DFT (r2SCAN) gives the (201) surface of HfZrCo2Sb2 (space group P-4m2) (no spin) (remark: may be polar) a surface energy γ of 2.03 J m-2. r2SCAN+rVV10 predicts that Cu2MoBr6(111) surface (space group C2/m) has a surface energy γ of 0.21 J m-2. DFT (LDA) gives TiCu2Al(10-10) surface (space group P63/mmc) (thickness t = 10.6 Å) (remark: doubtful: it includes the strain energy of another functional's geometry) a surface energy γ of 2.55 J m-2. DFT (r2SCAN) gives Ag2Mo2O7(-111) surface (space group P-1) a surface energy γ of 0.37 J m-2. DFT (r2SCAN) predicts that BiTaO5(111) surface (space group Cc) (remark: may be polar) has a surface energy γ of 0.84 J m-2. DFT (r2SCAN) predicts that AlSi3C3N(0001) surface (space group P3m1) (remark: may be polar) has a surface energy γ of 3.79 J m-2. DFT (r2SCAN) predicts that CaSnO3(211) surface (space group I4/mcm) (remark: perhaps lowered by a distortion) has a surface energy γ of 1.30 J m-2. DFT (r2SCAN) predicts that perovskite NdScO3(100) surface has a surface energy γ of 1.36 J m-2. DFT (r2SCAN) gives Zn3Mo2O9(010) surface (space group P21/m) (terminated by a half layer of Zn, with 2 O beneath) a surface energy γ of 0.52 J m-2. DFT (r2SCAN) predicts that Ba2Sr6Hf2Sn2O14SeS(010) surface (space group C2) has a surface energy γ of 1.06 J m-2. DFT (r2SCAN) predicts that Ru3Si(100) surface (space group P4/mmm) (terminated by a half layer of Ru, with RuSi beneath) has a surface energy γ of 2.83 J m-2. DFT (r2SCAN) gives YPd4Au3(001) surface (space group Pmma) a surface energy γ of 1.22 J m-2. DFT (r2SCAN) gives CrAu4(110) surface (space group I4/m) (Au-terminated, with Au and Cr beneath) a surface energy γ of 1.24 J m-2. MACE-MPA-0 (machine-learned potential) predicts that the (100) surface of Ni2Si (space group P4/nmm) (8.5 Å film) has a surface energy γ of 1.84 J m-2. DFT-PBEsol gives the (201) surface of BiSF (space group P4/nmm) a surface energy γ of 0.45 J m-2. r2SCAN+rVV10 gives Ru2Al3(110) surface (space group I4/mmm) (thickness t = 6.5 Å) (remark: doubtful: it includes the strain energy of another functional's geometry) a surface energy γ of 2.45 J m-2.